Simulation summary

With r²SCAN+rVV10 shifted to the HSE06 gap, we obtain for Sn2AgLaSe4 (P2/m, no. 10) a refractive index at 589 nm for light polarized at 38° to a of 4.26, a refractive index (589 nm, 18° from c) of 4.90 and a refractive index at 589 nm for light polarized along b of 5.07.
Calculations on KBa2LaF8 (I-4m2) with r2SCAN yield an energy above hull (E_hull) of 12 meV per atom, an E_coh of 5.42 eV/atom and a crystallographic density D_x of 4.52 g cm⁻³.
Calculations on Al3InSe4 (P63mc, no. 186) with B1WC yield a calculated minimum direct energy gap of 2.353 eV and a median optical transition energy of 5.782 eV.
With r2SCAN, we obtain for HfSnSi2O8 (P2/m, no. 10) a mean atomic volume of 10 Å^3/atom.
With r²SCAN+rVV10, we obtain for a P63/mmc Co(0001)/P-3m1 BaMg2As2(10-11) stack a shortest nearest-neighbour distance across the interface of 2.57 Å and an interface dipole potential step ΔV of 2.46 eV.
With r2SCAN, we obtain for Sr2Pd2Zn (Immm) a spectral reflectance R(λ) at 450 nm of 42 %, a spectral reflectance R(λ) at 550 nm of 50 %, a spectral reflectance R(λ) at 633 nm of 49 % and a spectral reflectance R(λ) at 650 nm of 51 %.
With r2SCAN, we obtain for AgPd9Hf2 (P4/mmm, no. 123) a mean atomic volume of 16 Å^3/atom.
With r²SCAN+rVV10, we obtain for a Fm-3m RbI(100)/P63/mmc MoS2(0001) stack a work of separation per unit area of 0.234 J m-2, a shortest nearest-neighbour distance across the interface of 3.57 Å and an interface dipole potential step ΔV of -0.167 eV.